Simulation summary

Ag₂BiIF₄(100) slab [Pnma, No. 62]; r²SCAN; surface energy: 0.1 J/m²
Y₄MgAl₃ [P4/mmm, No. 123]; r²SCAN; colour CIELAB (L*): 82; colour CIELAB (a*): 2; colour CIELAB (b*): 3; colour CIELAB (C*): 3
CaCdGe [P4/nmm, No. 129]; PET-OMat-S (machine-learned potential); bulk modulus: 46 GPa
SrRuN₃ [P2/m, No. 10]; r²SCAN; mean on site force constant (Sr): 91 N/m; mean on site force constant (Ru): 337 N/m; mean on site force constant (N): 380 N/m